Computed values

1. CS₂ [#64], 1.5 GPa: GLLB-SC theoretical bandgap energy 4.5 eV
2. Hf2CrSi2 [C2/m]: r2SCAN theoretical bandgap energy 0.0 eV
3. NaCuZr₂Se₅ [#63]: HSE06 theoretical bandgap energy 1.1 eV
4. BiPtO₄ [#13]: r2SCAN+rVV10 theoretical bandgap energy 0.0 eV